Simulation summary

1. LaHfSbO₆ [P312, No. 149]: a photodiode's simulation (drift-diffusion, with HSE06's gap and AMSET on r2SCAN's bands) saturation current density 1197.7 A/cm², quantum efficiency at 193 nm 100 %